{"formula": "Er3Si5/Si(110), with interfacial N", "xc": "r²SCAN", "interfacial energy per unit area (γ_int) [J/m2]": -0.01}
{"formula": "La3Sn7/Si(110)", "xc": "r²SCAN", "interfacial energy per unit area (γ_int) [J/m2]": 0.51}
{"formula": "Pd2B/β-Ga2O3(100)", "xc": "r²SCAN", "interfacial energy per unit area (γ_int) [J/m2]": 1.43}
{"formula": "Ga on InP(001)", "xc": "r²SCAN", "interfacial energy per unit area (γ_int) [J/m2]": 0.342}